DFT results

| formula | space group | theory | unit-cell volume (Z = 2) [Å³] |
|---|---|---|---|
| Ga2ScAlO6 | C2/m, monoclinic | DFT-HSE06 | 202.2 |